Computed values

Task: estimate the r2SCAN result for La5Pt2O12 in C2/m, #12.
Answer: modulus of rigidity (G) 52.6 GPa, Young's modulus 140 GPa, Poisson coefficient 0.33, crystal density 7.22 g/cc, bulk modulus B 135 GPa and universal anisotropic index 0.32

Task: estimate the r2SCAN+rVV10 result for C6H15NO4 in P-3.
Answer: modulus of rigidity (G) 11.4 GPa, Young's modulus 28.2 GPa, Poisson coefficient 0.24, crystal density 1.47 g/cc, bulk modulus B 18.0 GPa and universal anisotropic index 0.29

Q: What does r2SCAN+rVV10 give for BaAl2Te2Se2 in Cccm?
A: The modulus of rigidity (G) is 15.1 GPa, the Young's modulus is 38.3 GPa, the Poisson coefficient is 0.27, the crystal density is 4.46 g/cc, the bulk modulus B is 27.2 GPa and the universal anisotropic index is 0.96.

Q: What does r2SCAN+rVV10 give for Al6Sb4Te3 in Cc, #9?
A: The modulus of rigidity (G) is 25 GPa and the Young's modulus is 63 GPa.

Task: estimate the r2SCAN+rVV10 result for Sb3O4F in P21/c, #14.
Answer: modulus of rigidity (G) 17 GPa and Young's modulus 43 GPa

Q: What does r2SCAN give for Sr2YAgS4 in P2/m, #10?
A: The modulus of rigidity (G) is 29.4 GPa, the Young's modulus is 76.0 GPa, the Poisson coefficient is 0.29, the crystal density is 4.26 g/cc, the bulk modulus B is 61.6 GPa and the universal anisotropic index is 0.25.

Task: estimate the r2SCAN result for La5ScMg4 in P4/mmm, #123.
Answer: modulus of rigidity (G) 19.5 GPa, Young's modulus 49.1 GPa, Poisson coefficient 0.26, crystal density 4.40 g/cc, bulk modulus B 34.4 GPa and universal anisotropic index 3.2

Q: What does r2SCAN give for Ca2GaTaO6 in C2/m, #12?
A: The modulus of rigidity (G) is 92.9 GPa, the Young's modulus is 239 GPa, the Poisson coefficient is 0.29, the crystal density is 6.14 g/cc, the bulk modulus B is 185 GPa and the universal anisotropic index is 0.11.

Q: What does r2SCAN give for Zr5PdIn4 in P4/mmm, #123?
A: The modulus of rigidity (G) is 50.4 GPa, the Young's modulus is 131 GPa, the Poisson coefficient is 0.29, the crystal density is 8.01 g/cc, the bulk modulus B is 106 GPa and the universal anisotropic index is 0.61.

Q: What does r2SCAN+U give for Fe2TcO5 in P-3c1?
A: The modulus of rigidity (G) is 101 GPa and the Young's modulus is 264 GPa.

Task: estimate the r2SCAN result for Sc2MgIr4Al in P4/mmm, #123.
Answer: modulus of rigidity (G) 93.0 GPa, Young's modulus 240 GPa, Poisson coefficient 0.29, crystal density 12.4 g/cc, bulk modulus B 188 GPa and universal anisotropic index 0.03

Q: What does PBEsol give for CaAgP in P63/mmc, #194?
A: The modulus of rigidity (G) is 39 GPa and the Young's modulus is 99 GPa.

Task: estimate the r2SCAN result for CaB9N in R-3m, #166.
Answer: modulus of rigidity (G) 177 GPa, Young's modulus 415 GPa, Poisson coefficient 0.17, crystal density 2.77 g/cc, bulk modulus B 211 GPa and universal anisotropic index 0.32

Q: What does r2SCAN give for WRh5Ga4 in P4/mmm?
A: The modulus of rigidity (G) is 92.7 GPa, the Young's modulus is 245 GPa, the Poisson coefficient is 0.32, the crystal density is 11.8 g/cc, the bulk modulus B is 231 GPa and the universal anisotropic index is 0.76.

Q: What does r2SCAN give for CaZn2IrO6 in C2/c?
A: The modulus of rigidity (G) is 42.4 GPa, the Young's modulus is 115 GPa, the Poisson coefficient is 0.36, the crystal density is 6.23 g/cc, the bulk modulus B is 135 GPa and the universal anisotropic index is 1.6.

Q: What does r2SCAN+rVV10 give for C16H16N2O10Zn in P1, #1?
A: The modulus of rigidity (G) is 8.9 GPa, the Young's modulus is 23.9 GPa, the Poisson coefficient is 0.35, the crystal density is 1.87 g/cc, the bulk modulus B is 21.2 GPa and the universal anisotropic index is 4.0.

Task: estimate the r2SCAN+rVV10 result for Na2SO4·8H2O in P-1, #2.
Answer: modulus of rigidity (G) 13.0 GPa, Young's modulus 34.3 GPa, Poisson coefficient 0.32, crystal density 1.85 g/cc, bulk modulus B 31.0 GPa and universal anisotropic index 0.15

Task: estimate the r2SCAN result for La3BiMgO4 in I4mm, #107.
Answer: modulus of rigidity (G) 47 GPa and Young's modulus 120 GPa

Q: What does r2SCAN give for KCu2VS4 in Ama2, #40?
A: The modulus of rigidity (G) is 12.1 GPa, the Young's modulus is 31.6 GPa, the Poisson coefficient is 0.30, the crystal density is 3.24 g/cc, the bulk modulus B is 24.7 GPa and the universal anisotropic index is 1.6.

Task: estimate the r2SCAN result for Ca3ZnGa3 in C2/m.
Answer: modulus of rigidity (G) 29.2 GPa, Young's modulus 72.4 GPa, Poisson coefficient 0.24, crystal density 3.93 g/cc, bulk modulus B 46.4 GPa and universal anisotropic index 0.19

Task: estimate the r2SCAN+U result for O3-sodium cobalt oxide in R-3m, #166.
Answer: modulus of rigidity (G) 107 GPa, Young's modulus 262 GPa, Poisson coefficient 0.23, crystal density 5.08 g/cc, bulk modulus B 156 GPa and universal anisotropic index 0.61

Task: estimate the r2SCAN+U+rVV10 result for hohmannite (Fe2O(SO4)2·8H2O).
Answer: modulus of rigidity (G) 15.7 GPa, Young's modulus 41.0 GPa, Poisson coefficient 0.31, crystal density 2.35 g/cc, bulk modulus B 33.8 GPa and universal anisotropic index 1.1
Experiment gives it a density of 2.2 g/cm³ (hohmannite).

Q: What does r2SCAN+rVV10 give for SrCd2Sb2 in P-3m1?
A: The modulus of rigidity (G) is 21 GPa and the Young's modulus is 54 GPa.

Q: What does r2SCAN+U give for Bi2FeF8 in C2/m, #12?
A: The modulus of rigidity (G) is 25.2 GPa, the Young's modulus is 67.2 GPa, the Poisson coefficient is 0.33, the crystal density is 6.47 g/cc, the bulk modulus B is 61.3 GPa and the universal anisotropic index is 6.4.